First-principles data

Compound & Symmetry & Method & Zn-site Vzz [×10²¹ V/m²] & Zn quadrupolar asymmetry parameter ηQ & abs(CQ) for Zn [MHz] & Highest Zn NQR frequency [MHz] \\
\hline
tetragonal La4Mg3Zn & P4/mmm & DFT-r2SCAN & -0.22 & 0.00 & 0.657 & 0.197 \\